Computed values

According to r²SCAN + SOC, Ba<sub>2</sub>MgIn<sub>2</sub>P<sub>4</sub> (C2/m) has a valence spin splitting of 0.00 meV, a valence spin splitting coefficient α of 0.00 eV Å, a conduction spin splitting of 0.00 meV and a conduction spin splitting coefficient α of 0.00 eV Å.
According to HSE06+D3, a sheet of Hf2S3Se (Pm) (1 layer) has a cleavage energy of 0.24 J/m2.
At the r2SCAN level, Ba<sub>2</sub>OsBiO<sub>6</sub> (R-3) (remark: doubtful) shows a hole mass (harmonic mean over directions) of 2.140 m_e.
At the r2SCAN level, Sr2NiIrGa4 (Amm2) shows a bulk modulus of 66 GPa.